Computed values

PbCl2-type tin dichloride by LDA => cell volume 290.1 Å³, number of formula units Z 4, volume per atom 24.17 Å³